Computed values

compound  symmetry  system  measured  theory  result
UO3  Pm-3m  -  formation enthalpy -290 kcal/mol (δ, 298 K, solution calorimetry)  r²SCAN+U  formation energy -3.1 eV per atom
WC-type tantalum nitride  -  silver–vacancy pair moving on the tantalum sublattice  -  r²SCAN  migration barrier (within the (0 0 1) plane) 3.12 eV; top of the highest hop in which the guest moves 1.62 eV; upper bound on the migration barrier (in all three dimensions) 4.50 eV
Au8Al2Si  Immm  -  -  r²SCAN  unscreened plasma energy of free electrons 6.24 eV; least unscreened plasma energy over polarisations 5.41 eV; lowest plasmon 12.52 eV; plasmonic quality −ε1/ε2 at 633 nm 0.58; sunlight absorbed by an opaque piece 28 %; daylight through a 10 nm film 24 %
ordered CdGeAs0.5P1.5  C2  -  -  r²SCAN  rms displacement along one axis (P, 0 K) 4.9 pm; rms displacement along one axis (P, 300 K) 9.2 pm; rms displacement along one axis (Ge, 0 K) 4.1 pm; rms displacement along one axis (Ge, 300 K) 8.8 pm; rms displacement along one axis (As, 0 K) 4.2 pm; rms displacement along one axis (As, 300 K) 9.4 pm